Compound; Space group; Theory; Volume of the unit cell (20 atoms) [Å³]
Al2At3; I41/amd, #141; r2SCAN; 761.1